{"formula": "VMn₂F₆", "sg": "P4₂/mnm", "xc": "r²SCAN+U", "formation energy [eV/atom]": -3.0}
{"formula": "TaHfSb", "sg": "I4/mmm", "xc": "r2SCAN", "formation energy [eV/atom]": -0.4}
{"formula": "SnNiBa", "sg": "Pnma", "xc": "r2SCAN", "formation energy [eV/atom]": -0.5}
{"formula": "β-Y₂NCl₃", "xc": "r2SCAN", "formation energy [eV/atom]": -2.5}
{"formula": "Lu2In3P5", "sg": "R-3m", "xc": "r²SCAN+rVV10", "formation energy [eV/atom]": -0.7}
{"formula": "Y2Au2SO3", "sg": "Pm", "xc": "SevenNet-0 (machine-learned potential)", "remark": "doubtful: it relaxed to a cell whose proportions differ from the given one's by over 8%", "formation energy [eV/atom]": -1.9}
{"formula": "Fe5Pd", "sg": "Cmmm", "xc": "r2SCAN", "formation energy [eV/atom]": 0.0}
{"formula": "VLiS₂", "sg": "P31m", "xc": "r²SCAN+rVV10", "formation energy [eV/atom]": -1.4}
{"formula": "LiHgPdF6", "sg": "P42nm", "xc": "r2SCAN", "formation energy [eV/atom]": -1.9}
{"formula": "SrAl₂O₇B₂", "sg": "P312", "xc": "r2SCAN", "formation energy [eV/atom]": -3.1}
{"formula": "Be₄MgSe₃S₂", "sg": "Cmc2₁", "xc": "r²SCAN+rVV10", "formation energy [eV/atom]": -1.1}
{"formula": "Cs₃U₂O₁₀As", "sg": "C2/c", "xc": "r2SCAN", "formation energy [eV/atom]": -2.7}
{"formula": "WCsH₂Cl₈", "sg": "P-1", "xc": "r²SCAN+U+rVV10", "formation energy [eV/atom]": -1.1}
{"formula": "RbBO₂", "sg": "R-3c", "xc": "PET-MAD (a learned potential that was trained on r²SCAN), at its own relaxed structure and not DFT's", "formation energy [eV/atom]": -2.5, "experiment": "formation enthalpy = -971 kJ/mol (298 K)"}
{"formula": "GaPdTiLi", "sg": "F-43m", "xc": "r2SCAN", "formation energy [eV/atom]": -0.6}
{"formula": "Ga₆PtLa", "sg": "P4/mmm", "xc": "r2SCAN", "formation energy [eV/atom]": -0.6}